First-principles data

## LaNiCuGa5 (space group Imm2)
r2SCAN results
DOS at E_F: 0.38 per eV per atom

## SrTiGeO₅ (space group P2₁/c, No. 14)
r2SCAN results
hull distance: 0.0 meV per atom
atomisation energy per atom: 5.93 eV atom⁻¹
mass per unit volume: 4.67 g/cm^3

## SrPb₃Ti₄O₁₂ (space group Amm2, No. 38), Pb-site In (InPb) (site 1 of 3), 1-in-6 replacement
PBEsol results
remark: doubtful: it relaxed to a cell whose proportions differ from the given one's by over 8%
total spin magnetic moment of the cell: 1 Bohr magnetons
largest single-site spin moment (m_max): 0.246 Bohr magnetons

## PdPt₄Ni₃ (space group I4/mmm, No. 139), (110) biaxial strain, ε = +1%
HSE06 results
average DOS within approximately ±0.2 eV of the Fermi level: 0.418 states/eV per atom
spin polarization near E_F: -35.87 %
largest single-site spin moment (m_max): 1.403 Bohr magnetons

## GdRu₂P₂ (space group I4/mmm, No. 139), (103) surface plane, outermost layer Ru, subsurface P
r2SCAN results
surface energy: 1.46 J/m^2

## PuPO (space group Cmcm)
r2SCAN results
net magnetic moment μ: 1.57 μB per atom

## YNiCu₂Ga (space group Imm2, No. 44)
r2SCAN results
reflectance at a wavelength of 450 nm: 60 %
reflectance at a wavelength of 550 nm: 61 %
reflectance at a wavelength of 633 nm: 65 %
reflectance at a wavelength of 650 nm: 66 %

## SrSc(PO4)2 (space group C2/m)
r2SCAN results
DOS at E_F: 0.29 per eV per atom

## minrecordite (CaZn(CO₃)₂), hole-type charge carriers
r2SCAN+SOC results
thermoelectric power (TEP) at room temperature with doping of 1e+18 per cubic centimetre: 738 μV K⁻¹
thermoelectric power (TEP) at room temperature with doping of 1e+19 per cubic centimetre: 540 μV K⁻¹
thermoelectric power (TEP) at room temperature with doping of 1e+20 per cubic centimetre: 344 μV K⁻¹
thermoelectric power (TEP) at room temperature with doping of 1e+21 per cubic centimetre: 159 μV K⁻¹

## Sc2Hf6Zr (space group C2/m)
r2SCAN results
reflectance at a wavelength of 450 nm: 51 %
reflectance at a wavelength of 550 nm: 54 %
reflectance at a wavelength of 633 nm: 56 %
reflectance at a wavelength of 650 nm: 56 %

## NbSi3C4 (space group P3m1)
MACE-MPA-0 (machine-learned potential) results
lowest optical phonon frequency at Γ (imaginary shown as negative): 97.18 cm⁻¹

## KBa4Sb3O (space group I4/mcm), at 600 K
r2SCAN+rVV10 results
lattice thermal conductivity (κ_l) along [100]: 0.63 W m-1 K-1
lattice thermal conductivity along the b axis: 0.63 W m-1 K-1
κ_L along c: 0.73 W m-1 K-1